Task: estimate the DFT-HSE06 result for CuMnTiS₄ [Imma, No. 74].
Answer: computed E_g (one spin channel) 0.55 eV